IrFe$_3$, (100)-cut slab, ~8 Å slab cut parallel to {0001} of the hexagonal parent structure, with Ru occupying the outermost Fe sites
functional: PBEsol+DMFT
γ: 21.192 mJ/(mol K²)

TiWS$_2$Se$_2$ (P3m1, No. 156)
functional: PBEsol+DMFT
γ: 3.276 mJ/(mol K²)

Ni$_2$HfP$_2$ (P-3m1, No. 164), in the TaNi$_2$P$_2$ lattice
functional: PBEsol+DMFT
γ: 9.350 mJ/(mol K²)

VTiN (P4/mmm, No. 123), in the TiTaN lattice
functional: PBEsol+DMFT
γ: 6.063 mJ/(mol K²)

Co$_2$AsTe$_2$ (P6$_3$/mmc, No. 194)
functional: PBEsol+DMFT
γ: 7.085 mJ/(mol K²)

ordered W$_{0.5}$Mo$_{0.5}$Si (P-6m2, No. 187)
functional: PBEsol+DMFT
γ: 1.770 mJ/(mol K²)

VNi$_2$AgS$_4$ (P-42m, No. 111), +1.2% axial strain in the [110] direction
functional: PBEsol+DMFT
γ: 65.008 mJ/(mol K²)

MoP$_2$ (P2$_1$, No. 4)
functional: PBEsol+DMFT
γ: 1.443 mJ/(mol K²)